Calculated properties

Q: What does r²SCAN+rVV10 give for Na6PbBr8 (space group Fm-3m)?
A: The convex hull distance ΔE_hull is 13 meV atom⁻¹, the E_coh per atom is 3.09 eV/atom, the ρ_calc is 3.92 g/cm³ and the E_form (SOC) is -1.617 eV/atom.

Q: What does r2SCAN give for MgZn2-type KAu2?
A: The wavelength of the dip in R(λ) is 600 nm and the reflectance at the dip is 29 %.